{"formula": "Ca2TiReO6", "sg": "P21/m", "xc": "r2SCAN+U", "nearest-neighbour bond length d(Re–O) [Å]": 1.97, "nearest-neighbour bond length d(Ti–O) [Å]": 1.97, "nearest-neighbour bond length d(Ca–O) [Å]": 2.34}
{"formula": "KTl3Np2Te6", "sg": "C2/m, #12", "xc": "r2SCAN+rVV10", "nearest-neighbour bond length d(Np–Te) [Å]": 3.09, "nearest-neighbour bond length d(Tl–Te) [Å]": 3.14, "nearest-neighbour bond length d(K–Te) [Å]": 3.46}
{"formula": "Sc5SiO5", "sg": "C2/m, #12", "xc": "r2SCAN meta-GGA", "nearest-neighbour bond length d(Sc–O) [Å]": 1.95, "nearest-neighbour bond length d(Sc–Si) [Å]": 2.36}
{"formula": "Cs8HfMo6O24", "sg": "C2/m", "xc": "r2SCAN meta-GGA", "nearest-neighbour bond length d(Mo–O) [Å]": 1.74, "nearest-neighbour bond length d(Hf–O) [Å]": 2.08, "nearest-neighbour bond length d(Cs–O) [Å]": 2.91}
{"formula": "BaRhAsO6", "sg": "P312, #149", "xc": "r2SCAN meta-GGA", "nearest-neighbour bond length d(As–O) [Å]": 1.84, "nearest-neighbour bond length d(Rh–O) [Å]": 1.95, "nearest-neighbour bond length d(Ba–O) [Å]": 2.69}
{"formula": "Ba2RhPd4Sb3", "sg": "P-4m2, #115", "xc": "r2SCAN meta-GGA", "nearest-neighbour bond length d(Pd–Sb) [Å]": 2.67, "nearest-neighbour bond length d(Rh–Pd) [Å]": 2.67, "nearest-neighbour bond length d(Ba–Rh) [Å]": 3.51}
{"formula": "ilmenite-type LiAsO3", "sg": "R-3", "xc": "r2SCAN meta-GGA", "nearest-neighbour bond length d(As–O) [Å]": 1.82, "nearest-neighbour bond length d(Li–O) [Å]": 1.99}
{"formula": "ZrCuSn2", "sg": "P4/nmm, #129", "xc": "r2SCAN meta-GGA", "nearest-neighbour bond length d(Cu–Sn) [Å]": 2.62, "shortest Sn–Sn bond length [Å]": 2.94, "nearest-neighbour bond length d(Zr–Sn) [Å]": 3.03}
{"formula": "Cs3TlMg2I8", "sg": "P-3m1", "xc": "r2SCAN+rVV10", "nearest-neighbour bond length d(Mg–I) [Å]": 2.65, "nearest-neighbour bond length d(Tl–I) [Å]": 3.32, "nearest-neighbour bond length d(Cs–I) [Å]": 3.67}
{"formula": "FrCuScF6", "sg": "Imma, #74", "xc": "r2SCAN meta-GGA", "nearest-neighbour bond length d(Cu–F) [Å]": 1.89, "nearest-neighbour bond length d(Sc–F) [Å]": 2.00, "nearest-neighbour bond length d(Fr–F) [Å]": 3.20}
{"formula": "V5Cr6Mn", "sg": "Cmmm, #65", "xc": "r2SCAN meta-GGA", "nearest-neighbour bond length d(V–Cr) [Å]": 2.55, "nearest-neighbour bond length d(Cr–Mn) [Å]": 2.56}
{"formula": "ordered SrAg2Ga0.5Al1.5", "sg": "P-4m2, #115", "xc": "r2SCAN meta-GGA", "nearest-neighbour bond length d(Ag–Al) [Å]": 2.62, "nearest-neighbour bond length d(Ag–Ga) [Å]": 2.68, "nearest-neighbour bond length d(Sr–Ag) [Å]": 3.42}
{"formula": "EuYbSn", "sg": "P6_3/mmc, #194", "xc": "r2SCAN meta-GGA", "nearest-neighbour bond length d(Yb–Sn) [Å]": 3.13, "shortest Eu–Eu bond length [Å]": 3.55}
{"formula": "FeCuAl2", "sg": "Fm-3m, #225", "xc": "r2SCAN meta-GGA", "nearest-neighbour bond length d(Cu–Al) [Å]": 2.54, "nearest-neighbour bond length d(Fe–Al) [Å]": 2.54}
{"formula": "K2NaCrO4", "sg": "I-4, #82", "xc": "r2SCAN+U", "nearest-neighbour bond length d(Cr–O) [Å]": 1.70, "nearest-neighbour bond length d(Na–O) [Å]": 2.24, "nearest-neighbour bond length d(K–O) [Å]": 2.60}
{"formula": "Sc2Ag3", "sg": "I4/mmm, #139", "xc": "r2SCAN meta-GGA", "shortest Ag–Ag bond length [Å]": 2.89, "nearest-neighbour bond length d(Sc–Ag) [Å]": 2.90}
{"formula": "Ta13W3", "sg": "Amm2, #38", "xc": "r2SCAN meta-GGA", "nearest-neighbour bond length d(Ta–W) [Å]": 2.79, "shortest W–W bond length [Å]": 2.80}
{"formula": "(ClF2)(BF4)", "sg": "P21/c", "xc": "r2SCAN+rVV10", "nearest-neighbour bond length d(B–F) [Å]": 1.37, "nearest-neighbour bond length d(Cl–F) [Å]": 1.59}
{"formula": "Fe2Rh3", "sg": "I4/mmm, #139", "xc": "r2SCAN meta-GGA", "nearest-neighbour bond length d(Fe–Rh) [Å]": 2.53}
{"formula": "Ni15Te12O34Cl10", "sg": "P-1, #2", "xc": "r2SCAN+U", "nearest-neighbour bond length d(Te–O) [Å]": 1.87, "nearest-neighbour bond length d(Ni–O) [Å]": 1.98, "nearest-neighbour bond length d(Ni–Cl) [Å]": 2.34}
{"formula": "RbBi2Br7", "sg": "P-1, #2", "xc": "r2SCAN+rVV10", "nearest-neighbour bond length d(Bi–Br) [Å]": 2.66, "nearest-neighbour bond length d(Rb–Br) [Å]": 3.65}
{"formula": "Ag2HgSF2", "sg": "Cmcm, #63", "xc": "r2SCAN meta-GGA", "nearest-neighbour bond length d(Ag–F) [Å]": 2.14, "nearest-neighbour bond length d(Hg–S) [Å]": 2.39}
{"formula": "Cs2K2PuO6", "sg": "C2/m, #12", "xc": "r2SCAN meta-GGA", "nearest-neighbour bond length d(Pu–O) [Å]": 1.96, "nearest-neighbour bond length d(K–O) [Å]": 2.69, "nearest-neighbour bond length d(Cs–O) [Å]": 2.95}
{"formula": "Mg2Co5GaB2", "sg": "P4/mbm, #127", "xc": "r2SCAN meta-GGA", "nearest-neighbour bond length d(Co–B) [Å]": 2.00, "nearest-neighbour bond length d(Co–Ga) [Å]": 2.45, "nearest-neighbour bond length d(Mg–B) [Å]": 2.48}